DFT results

Compound; Space group; Method; Remark; Result
GaIn3PAs3; R3m; GGA-PBEsol; -; "unit cell volume (hexagonal axes) 627.1 Å³; number of formula units Z 3; volume per atom 26.13 Å³"
ordered ZnSe0.25S0.75; P-43m; GGA-PBEsol; -; unit cell volume (8 atoms) 160.0 Å³
SrSn(SO4)2; P-3; r²SCAN; -; volume of the unit cell (Z = 1) 186.1 Å³
FeCr; P4/mmm; GGA-PBE; -; "unit cell volume 22.20 Å³; number of formula units Z 1"
InBAl2N4; Cm; PET-OMAD-S (machine-learned potential); -; "cell volume V (16 atoms) 165.5 Å³; volume per atom 10.34 Å³"
GaMn2Ge; I4mm; GGA-PBEsol; -; "unit cell volume 104.6 Å³; number of formula units Z 2"
Re2FeMn2F15; R3c; r2SCAN+U; -; "conventional cell volume (hexagonal axes) 1637 Å³; number of formula units Z 6"
Hf3Si4C2Ge5; R3m; r²SCAN; -; "volume of the unit cell (hexagonal axes, Z = 3) 792.8 Å³; volume per atom 18.88 Å³"
Pd3Nb; P63/mmc; HSE; -; "cell volume (Z = 2) 121.3 Å³; volume per atom 15.17 Å³"
ZnTl2CsF5; I4/mcm; r²SCAN; -; "conventional cell volume 705.6 Å³; number of atoms in the cell 36"
MoPt2S6; C2/m; rev-vdW-DF2; -; volume of the conventional unit cell (18 atoms) 335.0 Å³
PdCoSn; P4/nmm; GGA-PBEsol; -; "cell volume V (6 atoms) 94.03 Å³; volume per atom 15.67 Å³"
PdCo4Si5; P4/m; HISS; doubtful; "unit cell volume 109.5 Å³; number of formula units Z 1"
GaAlLiSc2; Pmc21; HSE12s; -; "conventional cell volume 198.4 Å³; number of formula units Z 2"
Y2FeCrO6; P21/c; r²SCAN; -; cell volume V (20 atoms) 221.4 Å³
In2CdCo6Sc3; C2/m; BEEF-vdW; -; volume of the conventional unit cell (24 atoms) 363.1 Å³
NbIn4; Im-3m; r²SCAN; -; "volume of the unit cell (Z = 2) 277.7 Å³; volume per atom 27.77 Å³"
Sc2Co6B; I4/mmm; r²SCAN; -; conventional cell volume (Z = 2) 213.1 Å³
InTe; P-6m2; r2SCAN+D3(BJ); -; cell volume V (Z = 4) 287.7 Å³
Au2Ni; I4/mmm; GGA-PBEsol; -; unit-cell volume (6 atoms) 88.66 Å³
AgNiCl3; R-3; r²SCAN; -; unit cell volume (hexagonal axes, 30 atoms) 622.5 Å³
Sn4GeSi3; Pmm2; r²SCAN; -; "volume of the conventional unit cell 219.9 Å³; number of formula units Z 1; volume per atom 27.49 Å³"
TiSiC2; R3m; GGA-PBEsol; -; "conventional cell volume (hexagonal axes) 147.6 Å³; number of atoms in the cell 12"
PdCsBr3; C2/m; r2SCAN+rVV10; -; unit cell volume (Z = 4) 702.4 Å³